[DFT (r2SCAN)] Y2NiIn3 (space group Pmm2): bare intraband plasma frequency ħω_p = 4.06 eV, lowest of the three principal unscreened plasma energies = 2.59 eV, lowest plasmon frequency = 12.74 eV, Q_LSP (−ε′/ε″) at 633 nm = 0.11, solar absorptivity of the opaque material = 44 %, daylight transmission at 10 nm thickness = 30 %